La2FeMo3C4 (space group C222, no. 21) by MACE-MPA-0 (machine-learned potential) -> atomic volume 14.9 Å^3/atom
MgGeTe2 (space group R-3m, no. 166) by AM05 -> E_form -0.43 eV atom⁻¹